Simulation summary

EuMoP₂O₈ (space group P-1) was studied in r²SCAN+U, where its electrons per atom (filled shells, P 3p) equals 1.0, its band centre from the Fermi level (filled shells, P 3p) equals -6.82 eV, its electrons per atom (filled shells, O 2p) equals 5.0 and its band centre from the Fermi level (filled shells, O 2p) equals -4.59 eV.

SnCdO₃ (space group Pnma) was studied in r²SCAN, where its electrons per atom (filled shells, Cd 4d) equals 10, its band centre from the valence band top (filled shells, Cd 4d) equals -6.19 eV, its electrons per atom (filled shells, Sn 5s) equals 0.6, its band centre from the valence band top (filled shells, Sn 5s) equals -6.44 eV, its electrons per atom (filled shells, Sn 5p) equals 0.9 and its band centre from the valence band top (filled shells, Sn 5p) equals -3.83 eV.

Ra2CoReO6 (space group Fm-3m) was studied in r²SCAN+U, where its electrons per atom (filled shells, Co 3d) equals 7.2, its band centre from the valence band top (filled shells, Co 3d) equals -4.57 eV, its electrons per atom (filled shells, Re 5d) equals 4.1, its band centre from the valence band top (filled shells, Re 5d) equals -6.17 eV, its electrons per atom (filled shells, O 2p) equals 5.1 and its band centre from the valence band top (filled shells, O 2p) equals -4.44 eV.

Within r²SCAN, Sn₃InRh₄Ca₂ (space group P-4m2) is found to have an electrons per atom (filled shells, Sn 5s) of 1.4, a band centre from the Fermi level (filled shells, Sn 5s) of -7.95 eV, an electrons per atom (filled shells, Sn 5p) of 2.8 and a band centre from the Fermi level (filled shells, Sn 5p) of -3.17 eV.

Sr₅Sb₃O (space group I4/mcm) was studied in r²SCAN+rVV10, where its electrons per atom (filled shells, Sb 5s) equals 1.8, its band centre from the valence band top (filled shells, Sb 5s) equals -8.51 eV, its electrons per atom (filled shells, Sb 5p) equals 4.8, its band centre from the valence band top (filled shells, Sb 5p) equals -1.63 eV, its electrons per atom (filled shells, O 2p) equals 5.4 and its band centre from the valence band top (filled shells, O 2p) equals -3.35 eV.

Within r²SCAN, Ti3VW (space group P-1) is found to have an electrons per atom (filled shells, Ti 3d) of 2.9, a band centre from the Fermi level (filled shells, Ti 3d) of -1.34 eV, an electrons per atom (filled shells, V 3d) of 3.9, a band centre from the Fermi level (filled shells, V 3d) of -1.45 eV, an electrons per atom (filled shells, W 5d) of 5.2 and a band centre from the Fermi level (filled shells, W 5d) of -1.93 eV.

Within r²SCAN, Zn₄OS₃ (space group P-43m) is found to have an electrons per atom (filled shells, Zn 3d) of 10, a band centre from the valence band top (filled shells, Zn 3d) of -6.03 eV, an electrons per atom (filled shells, O 2p) of 5.4, a band centre from the valence band top (filled shells, O 2p) of -3.55 eV, an electrons per atom (filled shells, S 3p) of 5.2 and a band centre from the valence band top (filled shells, S 3p) of -2.58 eV.

V₂Nb₃Ge₃ (space group P6₃/mcm) was studied in r²SCAN, where its electrons per atom (filled shells, Ge 4p) equals 3.0 and its band centre from the Fermi level (filled shells, Ge 4p) equals -3.75 eV.

Within r²SCAN+rVV10, Hg2SnBr2 (space group R-3m) is found to have an electrons per atom (filled shells, Hg 5d) of 10, a band centre from the valence band top (filled shells, Hg 5d) of -5.51 eV, an electrons per atom (filled shells, Sn 5s) of 2.0, a band centre from the valence band top (filled shells, Sn 5s) of -6.17 eV, an electrons per atom (filled shells, Sn 5p) of 1.5 and an electrons per atom (filled shells, Br 4p) of 5.3.

Within r²SCAN, Ga₂Rh₄FeSc (space group P4/mmm) is found to have an electrons per atom (filled shells, Ga 4s) of 1.2, a band centre from the Fermi level (filled shells, Ga 4s) of -7.57 eV, an electrons per atom (filled shells, Ga 4p) of 2.3 and a band centre from the Fermi level (filled shells, Ga 4p) of -3.98 eV.

BiAuSb (space group P2₁3) was studied in r²SCAN+rVV10, where its electrons per atom (filled shells, Au 5d) equals 9.5, its band centre from the Fermi level (filled shells, Au 5d) equals -5.27 eV, its electrons per atom (filled shells, Bi 6s) equals 1.9, its band centre from the Fermi level (filled shells, Bi 6s) equals -11.04 eV, its electrons per atom (filled shells, Bi 6p) equals 3.2 and its band centre from the Fermi level (filled shells, Bi 6p) equals -3.11 eV.

Bi₂NiSc₄ (space group I4/mcm) was studied in r²SCAN, where its electrons per atom (filled shells, Bi 6p) equals 4.0 and its band centre from the Fermi level (filled shells, Bi 6p) equals -2.42 eV.

Zr₂MgK₂S₆ (space group C2/m) was studied in r²SCAN+rVV10, where its electrons per atom (filled shells, K 3p) equals 6.0, its band centre from the valence band top (filled shells, K 3p) equals -13.09 eV, its electrons per atom (filled shells, Zr 4d) equals 2.5, its electrons per atom (filled shells, S 3p) equals 4.9 and its band centre from the valence band top (filled shells, S 3p) equals -1.95 eV.

Hf8ON2 (space group C2/m) was studied in r²SCAN, where its electrons per atom (filled shells, Hf 5d) equals 2.8, its band centre from the Fermi level (filled shells, Hf 5d) equals -2.07 eV, its electrons per atom (filled shells, O 2p) equals 4.8, its band centre from the Fermi level (filled shells, O 2p) equals -7.66 eV, its electrons per atom (filled shells, N 2p) equals 4.1 and its band centre from the Fermi level (filled shells, N 2p) equals -5.23 eV.

Within r²SCAN, Cu₄Mg₂Sr₃ (space group C2/m) is found to have an electrons per atom (filled shells, Cu 3d) of 9.9 and a band centre from the Fermi level (filled shells, Cu 3d) of -2.95 eV.

Within r²SCAN+U, Cu₃Ga₂Se₆O₁₈ (space group P2₁/c) is found to have an electrons per atom (filled shells, Cu 3d) of 9.2, a band centre from the valence band top (filled shells, Cu 3d) of -3.42 eV, an electrons per atom (filled shells, Ga 4s) of 0.5, a band centre from the valence band top (filled shells, Ga 4s) of -6.76 eV, an electrons per atom (filled shells, Ga 4p) of 0.8 and a band centre from the valence band top (filled shells, Ga 4p) of -4.74 eV.